DFT results

According to r2SCAN+U, Ca2Mo3O8 (P-1) (at 300 K) has a frequency at which the normalised accumulated lattice thermal conductivity reaches 50% of 69 cm-1 and a frequency at which the normalised accumulated lattice thermal conductivity reaches 90% of 182 cm-1.
According to PBEsol+DMFT, Mg2RuGa3 (R-3m) (-2% biaxial strain in the (0001) plane) has a largest local d moment surviving at long times in the paramagnet of 0.079 μB, a largest instantaneous d-shell magnetic moment of 1.373 μB and a mass enhancement factor of 1.076.
According to r2SCAN+U, Rb₂FeGeF₆ (Immm, #71) has a mean atomic volume of 15.9 Å³ per atom.
According to r2SCAN+U, Bi₂FeHfO₆ (P2₁/c, #14) has a V_zz(Hf) of 4.18 ×10²¹ V/m², an EFG asymmetry parameter η at the Hf site of 0.55, an absolute value of eQV_zz/h at the hafnium nucleus of 341 MHz and a highest NQR transition frequency for Hf of 70.7 MHz.
According to r2SCAN with HSE06 band edges, Mg₂Er deposited on β-Ga₂O₃(100) (remark: this method failed its lab check; 4f levels left out) has a Φ_Bn of 0.07 eV and a Φ_Bp of 4.12 eV.
At the r2SCAN level, KNpN₂ (C2/m, #12) (at 600 K) shows a lattice component of thermal conductivity (κ_l) of 4.2 W/m·K, a k_L (no isotope scattering) of 4.2 W/m·K, a lattice thermal conductivity at a grain size of 100 nm of 3.4 W/m·K, a lattice thermal diffusivity (D_lat) of 1.9 mm²/s, an isochoric volumetric heat capacity of 2.25 MJ/(m³ K) and a heat-capacity-weighted anharmonic phonon linewidth as a percentage of frequency of 4.1.
At the HSE06 level, Sn vacancy in Pb3SnTe4 (P4/mmm) shows a (1-/0) CTL above the VBM of 0.00 eV, a (1-/0) CTL below the CBM of 0.65 eV, a (2-/1-) CTL above the VBM of 0.00 eV and a (2-/1-) CTL below the CBM of 0.65 eV.
According to r2SCAN+U, ZnMnAsO₆ (P3̄1c, #163) has a DOS at E_F of 0.42 per eV per atom.
According to r2SCAN with HSE06 band edges, the point defect Hᵢ in RbIn₅S₈ (C2/m, #12) (remark: further charges may be stable) has a number of unpaired spins in charge state +1 of 0.00 and a number of unpaired spins in charge state 0 of 1.
According to r2SCAN+rVV10, BaCaAs (I4/mmm) has a reflectance (λ = 450 nm) of 36 %, a reflectance (λ = 550 nm) of 31 %, a reflectance (λ = 633 nm) of 27 % and a reflectance (λ = 650 nm) of 28 %.
At the r2SCAN level, MgBe₂H₆ (Ibam, #72) shows an average electron effective mass of 0.61 m0.
According to r2SCAN, the (1 1 0) face of NbO₂ (niobium(IV) oxide) (P2₁/c, #14) has a surface formation energy of 1.07 J m⁻².
At the r2SCAN level, LaScRuO₆ (P312, #149) (remark: has imaginary modes) shows a softest phonon mode frequency (negative if unstable) of -16 cm-1.
At the r2SCAN + spin-orbit coupling level, TiCrAg (P4/nmm, #129) shows an orbital magnetic moment of titanium with spins along c of -0.005 μB and a local orbital moment on Ti for spin quantisation along the a axis of -0.004 μB.
At the r2SCAN + spin-orbit coupling level, holes in Cu2O (Pn-3m) (remark: The undoped crystal's own electrons and holes change the coefficient by 10 μV/K or more up to 10¹⁸ per cm³ at 600 K and up to 10¹⁹ at 900 K, and the second set's often at heavier doping and lower temperature too. Those values, of which some even have their sign reversed, hang on the gap, and on giving electrons and holes the same relaxation time. r2SCAN usually makes a gap too narrow. HSE06 gives these bands a gap of 1.92 eV) shows a maximum power factor per unit relaxation time (PF/τ) at 300 K of 15 ×10¹⁰ W/(m K² s), a maximum power factor per unit relaxation time (PF/τ) at 600 K of 39 ×10¹⁰ W/(m K² s) and a maximum power factor per unit relaxation time (PF/τ) at 900 K of 58 ×10¹⁰ W/(m K² s).
At the r2SCAN level, CsRb2LiF4 (Imm2) shows a volumetric mass density of 3.971 g/cc, an average nearest-neighbor distance of 2.307 angstrom, a lattice constant a of 3.889 angstrom, a length of lattice vector b of 6.396 angstrom, a lattice parameter c of 13.00 angstrom and a mean distance d_avg of the 4 nearest atoms from the Li site of 1.982 angstrom.
According to r2SCAN, CaZn₂Ti₂O₇ (Imm2, #44) has a Fröhlich coupling constant α for electrons of 5.32 and a mean energy of the longitudinal polar phonons of 78 meV.
At the PBEsol, with HSE06's band energies level, zinc-blende magnesium telluride shows an acoustic phonon contribution to electron resistivity (to the nearest 5%) of 15 %, a τ_m (electrons) of 31 fs, a μ_e (best axis, full e–ph matrix elements) of 150 cm²/(V s), an abs(S) at n_e = 10¹⁸ cm⁻³ (same model) of 420 μV K⁻¹, a m*_DOS (electrons, HSE06 bands) of 0.82 m0 and an acoustic-phonon contribution to the hole resistivity, to the nearest 5% of 20 %.
At the r2SCAN+rVV10 level, R-3c AlF3(01-12) on P42/mnm TiO2(100) shows a work per unit area to separate the interface into two free surfaces of 1.11 J m⁻², a shortest interatomic distance across the interface of 1.85 angstrom and an interface dipole (ID) of 2.45 eV.
According to PBEsol+DMFT, HfZrMoS₆ (P3̄1c, #163) has a largest local d moment surviving at long times in the paramagnet of 1.440 μB and a largest instantaneous d-shell magnetic moment of 2.180 μB.
According to r2SCAN + spin-orbit coupling, p-type carriers in CaGeO₃ (calcium metagermanate) (C2/c, #15) has a maximum power factor per unit relaxation time (PF/τ) at 300 K of 12 ×10¹⁰ W/(m K² s), a maximum power factor per unit relaxation time (PF/τ) at 600 K of 16 ×10¹⁰ W/(m K² s) and a maximum power factor per unit relaxation time (PF/τ) at 900 K of 17 ×10¹⁰ W/(m K² s).
According to r2SCAN, VNiB₂ (Pnma, #62) has a heat of formation of -0.56 eV per atom.
According to r2SCAN+rVV10 with HSE06 band edges, TiAl₃(112) on monoclinic HfO₂(101̄) (remark: this method failed a lab check: a barrier's change between two metals on one substrate) has a Φ_Bn of 1.63 eV and a Φ_Bp of 4.04 eV.
According to r2SCAN, Sc2PTe (P63/mmc) has an interband imaginary permittivity ε″ at 3 eV of 9.8 and an interband imaginary permittivity ε″ at 5 eV of 8.6.
At the PBEsol+DMFT level, the (112̄0) face of KMnVF₆ (P312, #149) (5.5 Å film) shows a largest local d moment surviving at long times in the paramagnet of 4.908 μB and a largest instantaneous d-shell magnetic moment of 4.917 μB.
At the Boltzmann equation in r2SCAN level, ZnGa₂GeN₄ (Pmn2₁, #31) (temperature: 300) shows a r2SCAN BTE lattice thermal conductivity at 300 K, averaged over x, y and z of 90.87 W/m·K, a lowest directional κ_L at 300 K (r2SCAN) of 88.0 W/m·K, a ratio of largest to smallest principal lattice thermal conductivity at 300 K from the phonon Boltzmann equation at the r²SCAN level of 1.08, a mean relative phonon linewidth at 300 K (BTE, r2SCAN) of 0.45 % and a Wigner coherence term as a fraction of the total lattice thermal conductivity at 300 K (r2SCAN, Boltzmann transport) of 0.29 %.
According to r2SCAN+U, Bi₃Mn₂O₇ (P2₁, #4) has a m*_h,b of 2.1 m0, an effective mass of holes in the a direction of 3.1 m0 and an effective hole mass along the ab-plane normal of 48 m0.
According to r2SCAN + spin-orbit coupling, Sr₄Zn₃F₁₄ (P6̄2m, #189) has a valence-band spin splitting of 0.00 meV and a magnitude of the conduction-band spin splitting of 0.00 meV.
At the r2SCAN level, glassy Si₀.₇₃Mg₀.₂₇O₁.₁₉N₀.₃₆ (remark: a learned potential made the glass) shows a static dielectric constant ε_0 of 6.454.
At the r2SCAN+rVV10 level, SrYBi2 (R-3m) shows a heat of formation of -0.99 eV per atom.
At the PBEsol level, Zn₂SnAs₃ (Cc, #9) shows a heat of formation of -0.08 eV per atom.
According to r2SCAN+rVV10, AuTe₂S (P1̄, #2) (at 300 K) has a frequency at which the normalised accumulated lattice thermal conductivity reaches 50% of 27 cm-1 and a frequency at which the normalised accumulated lattice thermal conductivity reaches 90% of 72 cm-1.